{"compound": "ordered In0.5Ga0.5N", "space_group": "No. 166", "method": "SevenNet-0 (machine-learned potential)", "cell volume V (hexagonal axes, 12 atoms) [Å³]": 138.7}
{"compound": "Hg3SeTe2", "space_group": "No. 119", "method": "GGA-PBEsol", "unit cell volume [Å³]": 390.9, "number of atoms in the cell": 12}
{"compound": "ScFe2GeC", "space_group": "No. 63", "method": "HSE", "remark": "doubtful", "cell volume [Å³]": 272.7, "number of atoms in the cell": 20, "volume per atom [Å³]": 13.63}
{"compound": "PbCuO2", "space_group": "No. 65", "method": "N12", "unit cell volume (16 atoms) [Å³]": 219.5}
{"compound": "Mo7Si3", "space_group": "No. 10", "method": "r²SCAN", "unit cell volume [Å³]": 1173, "number of atoms in the cell": 80}
{"compound": "Na2HfSO6", "space_group": "No. 148", "method": "GGA-PBEsol", "unit-cell volume (hexagonal axes) [Å³]": 301.5, "number of formula units Z": 3}
{"compound": "Na15Sn4", "space_group": "I-43d", "method": "r²SCAN", "unit cell volume [Å³]": 2231, "number of atoms in the cell": 76}
{"compound": "Pd5Co2SiGe3", "space_group": "No. 156", "method": "MACE-MPA-0 (machine-learned potential)", "cell volume V (11 atoms) [Å³]": 165.6}
{"compound": "Ta2ZrVN4", "space_group": "No. 99", "method": "MACE-MPA-0 (machine-learned potential)", "remark": "not the ground state", "cell volume [Å³]": 86.41, "number of formula units Z": 1}
{"compound": "Al6PN2As3", "space_group": "No. 157", "method": "GGA-PBE", "unit cell volume (Z = 1) [Å³]": 215.0, "volume per atom [Å³]": 17.91}
{"compound": "Pb3SiS8", "space_group": "No. 166", "method": "PET-MAD-S 1.6 (machine-learned potential)", "unit cell volume (hexagonal axes, 36 atoms) [Å³]": 886.4}
{"compound": "RhIn2", "space_group": "No. 140", "method": "GGA-PBEsol", "cell volume V [Å³]": 234.4, "number of formula units Z": 4}
{"compound": "In3PAsSb", "space_group": "No. 8", "method": "r²SCAN", "cell volume [Å³]": 354.8, "number of formula units Z": 2}
{"compound": "LaPt5", "space_group": "P6/mmm", "method": "r²SCAN", "cell volume V [Å³]": 112.2, "number of atoms in the cell": 6}
{"compound": "Rb3GdI6", "space_group": "P21/c", "method": "GGA-PBE", "cell volume V (Z = 2) [Å³]": 1023, "volume per atom [Å³]": 51.14}
{"compound": "Zn2AlPN4", "space_group": "I-4", "method": "optB88-vdW", "unit-cell volume (Z = 2) [Å³]": 171.4}
{"compound": "MgCdSi2As4", "space_group": "I-4", "method": "HSEsol", "volume of the conventional unit cell [Å³]": 370.1, "number of formula units Z": 2}
{"compound": "ordered Ge0.75Si0.25", "space_group": "No. 156", "method": "r²SCAN+D3(BJ)", "unit cell volume [Å³]": 174.7, "number of atoms in the cell": 8}
{"compound": "Hf5TiN6", "space_group": "No. 10", "method": "GGA-PBEsol", "volume of the unit cell (Z = 1) [Å³]": 132.4, "volume per atom [Å³]": 11.03}
{"compound": "Tl2Cr2USe6", "space_group": "No. 12", "method": "r²SCAN+rVV10", "volume of the conventional unit cell (Z = 2) [Å³]": 583.2, "volume per atom [Å³]": 26.51}
{"compound": "ScBS3", "space_group": "No. 12", "method": "LDA", "cell volume [Å³]": 311.0, "number of atoms in the cell": 20, "volume per atom [Å³]": 15.55}
{"compound": "Nd2Mn2AlGeSi2", "space_group": "Amm2", "method": "r²SCAN", "volume of the conventional unit cell [Å³]": 312.3, "number of atoms in the cell": 16}
{"compound": "Lu2NiZn", "space_group": "No. 225", "method": "BLYP", "unit cell volume (Z = 4) [Å³]": 326.8}
{"compound": "C40 tantalum disilicide", "method": "vdW-DF3-opt1", "unit-cell volume (Z = 3) [Å³]": 131.1, "volume per atom [Å³]": 14.57}
{"compound": "Cd2HgSeTe2", "space_group": "No. 1", "method": "LDA", "unit cell volume [Å³]": 189.5, "number of formula units Z": 1}
{"compound": "Co4GeSi3", "space_group": "R3", "method": "GGA-PBE", "volume of the conventional unit cell (hexagonal axes) [Å³]": 270.0, "number of formula units Z": 3}
{"compound": "Ba2GaSbS5", "space_group": "No. 62", "method": "r²SCAN+rVV10", "unit-cell volume [Å³]": 965.2, "number of atoms in the cell": 36}
{"compound": "HgPt3Se2", "space_group": "No. 166", "method": "r²SCAN+D4", "conventional cell volume (hexagonal axes, 18 atoms) [Å³]": 421.6}
{"compound": "NaLi2InBr6", "space_group": "No. 146", "method": "r²SCAN+rVV10", "conventional cell volume (hexagonal axes, Z = 3) [Å³]": 774.6}
{"compound": "In2GaN3", "space_group": "No. 164", "method": "PET-MAD-S 1.6 (machine-learned potential)", "volume of the conventional unit cell [Å³]": 69.15, "number of atoms in the cell": 6}
{"compound": "rhombohedral gallium fluoride", "method": "GGA-PBEsol", "cell volume V (hexagonal axes) [Å³]": 282.4, "number of atoms in the cell": 24}
{"compound": "Zr5TiSn2", "space_group": "No. 139", "method": "SevenNet-l3i5 (machine-learned potential)", "unit cell volume [Å³]": 348.4, "number of formula units Z": 2}